DFT results

According to r²SCAN + SOC, p-type conduction in Ge<sub>2</sub>SeS (P2<sub>1</sub>/m) (remark: The undoped crystal's own electrons and holes change the coefficient by 10 μV/K or more up to 10¹⁸ per cm³ at 900 K, and the second set's often at heavier doping and lower temperature too. Those values hang on the gap, and on giving electrons and holes the same relaxation time. r2SCAN usually makes a gap too narrow. HSE06 gives these bands a gap of 1.52 eV) has a Seebeck coefficient at 300 K (doping 1e+18 per cm³) of 529 μV/K, a Seebeck coefficient at 300 K (doping 1e+19 per cm³) of 333 μV/K, a Seebeck coefficient at 300 K (doping 1e+20 per cm³) of 162 μV/K and a Seebeck coefficient at 300 K (doping 1e+21 per cm³) of 58 μV/K.

At the r²SCAN + SOC level, n-type carriers in bismuth selenide (P2<sub>1</sub>/m) (remark: The undoped crystal's own electrons and holes change the coefficient by 10 μV/K or more up to 10¹⁸ per cm³ at 600 K and up to 10¹⁹ at 900 K, and the second set's often at heavier doping and lower temperature too. Those values hang on the gap, and on giving electrons and holes the same relaxation time. r2SCAN usually makes a gap too narrow. HSE06 gives these bands a gap of 0.62 eV) shows a Seebeck coefficient at 300 K (doping 1e+18 per cm³) of -312 μV/K, a Seebeck coefficient at 300 K (doping 1e+19 per cm³) of -165 μV/K and a Seebeck coefficient at 300 K (doping 1e+20 per cm³) of -100 μV/K.

At the HSE06 + SOC level, electrons in BaAl2GeS6 (P1) shows a Seebeck coefficient at 300 K (doping 1e+18 per cm³) of -618 μV/K, a Seebeck coefficient at 300 K (doping 1e+19 per cm³) of -422 μV/K, a Seebeck coefficient at 300 K (doping 1e+20 per cm³) of -237 μV/K and a Seebeck coefficient at 300 K (doping 1e+21 per cm³) of -78 μV/K.

According to HSE06 + SOC, n-type carriers in strontium hexafluorogermanate (Fm-3m) has a Seebeck coefficient at 300 K (doping 1e+18 per cm³) of -430 μV/K, a Seebeck coefficient at 300 K (doping 1e+19 per cm³) of -238 μV/K and a Seebeck coefficient at 300 K (doping 1e+20 per cm³) of -83 μV/K.